We ran DFT-r2SCAN on W$_{2}$Ir$_{2}$PtB$_{5}$ (Imm2, #44) and found that its C$_{11}$ is 540 GPa, its C$_{12}$ is 193 GPa, its C$_{13}$ is 169 GPa, its C$_{22}$ is 616 GPa, its C$_{23}$ is 215 GPa and its C$_{33}$ is 476 GPa. When Ba3Ag2Zn (P4/mmm) is calculated with DFT-r2SCAN, the avg. Bader charge (Ba) is 1.11 e, the avg. Bader charge (Ag) is -1.11 e and the avg. Bader charge (Zn) is -1.10 e. We ran PBE0 on Si on Hf's site next to interstitial N in monoclinic HfO2 (P21/c) and found that its E(3+/5+) - E$_{VBM}$ is 0.79 eV, its E(2+/3+) - E$_{VBM}$ is 1.96 eV, its E(1+/2+) - E$_{VBM}$ is 2.73 eV and its E(1-/1+) - E$_{VBM}$ is 3.03 eV. We ran BEEF-vdW on the (110) facet of In$_{2}$SbSe (P4/mmm, #123) (film 14.8 angstroms in thickness) (remark: doubtful: it includes the strain energy of another functional's geometry) and found that its surface energy is 0.23 J/m2.